Crystal & Theory & Remark & Result & lab value \\
\hline
F-43m BN(110) on Fd-3m C(110), fit 2 & r²SCAN+rVV10 & this method missed its lab check & conduction band offset (BN relative to C) -0.84 eV & - \\
film of InAs(100) on GaSb(100), lattice match 2 & r²SCAN+rVV10 with dielectric-dependent hybrid r²SCAN band edges & this method missed its lab check & conduction band offset (InAs relative to GaSb) -0.86 eV & the interface of GaSb with InAs: conduction band offset 0.92 eV (in size) \\
film of Ge(110) on CuGaSe2(110) & r²SCAN+rVV10 with dielectric-dependent hybrid r²SCAN band edges & this method missed its lab check & conduction band offset (Ge relative to CuGaSe2) 0.13 eV & - \\
I-42d CuInSe2(110) on F-43m InP(110) & r²SCAN+rVV10 & this method missed its lab check & conduction band offset (CuInSe2 relative to InP) -0.49 eV & - \\
film of ZnSe(110) on CuAlSe2(110) & r²SCAN+rVV10 with dielectric-dependent hybrid r²SCAN band edges & this method missed its lab check & conduction band offset (ZnSe relative to CuAlSe2) -0.51 eV & - \\
film of SrMg2Bi2(0001) on MgGeAs2(110) & r²SCAN+rVV10 with HSE06 band edges & - & conduction band offset (SrMg2Bi2 relative to MgGeAs2) -0.21 eV & - \\